orthorhombic Ca5Po4Se (space group Immm, no. 71); r2SCAN+rVV10; cell volume per atom: 32.6 A^3/atom
monoclinic Pu3Pa2CeP6 (space group C2/m, no. 12); r²SCAN; on-site magnetic moment m_Ce: -0.80 μ_B; on-site magnetic moment m_Pa: 0.21 μ_B
orthorhombic ordered HfTa0.5Nb0.5Si (space group Immm, no. 71); PBEsol+DMFT; maximum PM-phase persistent d-shell moment: 0.000 μ_B; largest equal-time local magnetic moment of any d shell: 1.691 μ_B; quasiparticle mass renormalization: 1.022
triclinic ZrSeSI2 (space group P-1, no. 2); r2SCAN+rVV10; nearest-neighbour Se–S distance: 2.20 angstrom; nearest-neighbour Zr–S distance: 2.58 angstrom; nearest-neighbour Zr–I distance: 2.94 angstrom